Computed values

1. Ba2MgNbO6 (Fm-3m, cubic): r2SCAN meta-GGA magnetization 0.085 T, degree of spin polarisation at the Fermi energy -99 %
2. AlAsO4 (P3121): r2SCAN meta-GGA ρ_calc 3.34 g/cm^3, energy relative to competing phases -91 meV atom⁻¹, energy of cohesion 5.15 eV per atom; vs lab value: density = 3.25 g/cm³